Simulation summary

Crystal, Space group, Functional, Remark, Mixing energy relative to PtSn4 and CuSn4 in the Ccce structure [meV atom⁻¹]
CuPtSn8, C222, PET-MAD-S 1.6 (machine-learned potential), doubtful, 22.71